With DFT (r2SCAN), we obtain for SrLa2Ta2N6 (space group I4/mmm) (at 300 K) a cubic forces at classical thermal displacements percent of harmonic of 13, a four phonon percent of heat carrying phonons scattering of 14 and a tunnelling percent of conductivity of 8.

Calculations on AcPaS4 (space group P4/mmm) (at 600 K) with r2SCAN+rVV10 yield a cubic forces at classical thermal displacements percent of harmonic of 24, a four phonon percent of heat carrying phonons scattering of 9 and a tunnelling percent of conductivity of 11.

Calculations on C3H4LiN7O (space group P-1) (at 300 K) with r2SCAN+rVV10 yield a cubic forces at classical thermal displacements percent of harmonic of 11.

With DFT (r2SCAN), we obtain for La3BeAlS7 (space group P63) (at 300 K) a cubic forces at classical thermal displacements percent of harmonic of 18, a four phonon percent of heat carrying phonons scattering of 5 and a tunnelling percent of conductivity of 13.

Calculations on MgHgCd2S4 (space group I-42m) (at 300 K) with r2SCAN+rVV10 yield a cubic forces at classical thermal displacements percent of harmonic of 24, a four phonon percent of heat carrying phonons scattering of 34 and a tunnelling percent of conductivity of 5.

Calculations on Zn2SnGeN4 (space group I-4) (at 300 K) with DFT (r2SCAN) yield a cubic forces at classical thermal displacements percent of harmonic of 15, a four phonon percent of heat carrying phonons scattering of 4 and a tunnelling percent of conductivity of 0.00.

With DFT (r2SCAN), we obtain for sulvanite Cu3NbS4 (space group P-43m) (at 300 K) a cubic forces at classical thermal displacements percent of harmonic of 17, a four phonon percent of heat carrying phonons scattering of 9 and a tunnelling percent of conductivity of 3.

Calculations on Cs2Cd(SeO3)2 (space group R-3m) (at 300 K) with DFT (r2SCAN) yield a cubic forces at classical thermal displacements percent of harmonic of 18, a four phonon percent of heat carrying phonons scattering of 16 and a tunnelling percent of conductivity of 16.

With r2SCAN+U, we obtain for defect antifluorite Li6CoO4 (at 300 K) a cubic forces at classical thermal displacements percent of harmonic of 20, a four phonon percent of heat carrying phonons scattering of 7 and a tunnelling percent of conductivity of 12.

With DFT (r2SCAN), we obtain for Sr2ZnWO6 (space group P21/c) (at 300 K) a cubic forces at classical thermal displacements percent of harmonic of 15, a four phonon percent of heat carrying phonons scattering of 12 and a tunnelling percent of conductivity of 20.

With DFT (r2SCAN), we obtain for Ca2Mg2CuP3 (space group P63/mmc) (at 300 K) a cubic forces at classical thermal displacements percent of harmonic of 18, a four phonon percent of heat carrying phonons scattering of 6 and a tunnelling percent of conductivity of 4.

Calculations on Y2Mo3O12 (space group Pba2) (at 300 K) with DFT (r2SCAN) yield a cubic forces at classical thermal displacements percent of harmonic of 14.